Calculated properties

Task: estimate the DFT-r2SCAN result for Nb7Sr16SbO24N8 [#38].
Answer: volume of the conventional unit cell (112 atoms) 1656 Å³ and volume per atom 14.79 Å³

Q: What does r²SCAN+U give for VF2 [Pa-3]?
A: The volume of the conventional unit cell is 136.2 Å³ and the number of atoms in the cell is 12.